Simulation summary

Within r²SCAN+rVV10 and r²SCAN, MgCdSe2 (space group P-4m2) is found to have a strongest Raman line of 59 cm-1, a strongest Raman line percent of area of 88, a strongest Raman line efficiency of 520 ×10⁻⁹ per cm per sr, a total Raman efficiency of 590 ×10⁻⁹ per cm per sr and a mean electronic permittivity of 5.18.
orthorhombic Ca3GeSe4 (space group Pmm2, orthorhombic) was studied in r²SCAN+rVV10 and r²SCAN, where its strongest Raman line equals 62 cm-1, its strongest Raman line percent of area equals 60, its strongest Raman line efficiency equals 69000 ×10⁻⁹ per cm per sr, its total Raman efficiency equals 110000 ×10⁻⁹ per cm per sr and its mean electronic permittivity equals 7.78.
monoclinic HfGe2O6 (space group C2/c, monoclinic) was studied in r²SCAN, where its strongest Raman line equals 392 cm-1, its strongest Raman line percent of area equals 20, its strongest Raman line efficiency equals 76 ×10⁻⁹ per cm per sr, its total Raman efficiency equals 370 ×10⁻⁹ per cm per sr and its mean electronic permittivity equals 3.19.
Within r²SCAN+rVV10 and r²SCAN, orthorhombic BaCaMgSbAs (space group Cmc21, orthorhombic) is found to have a strongest Raman line of 88 cm-1, a strongest Raman line percent of area of 28, a strongest Raman line efficiency of 1100 ×10⁻⁹ per cm per sr, a total Raman efficiency of 3900 ×10⁻⁹ per cm per sr and a mean electronic permittivity of 8.52.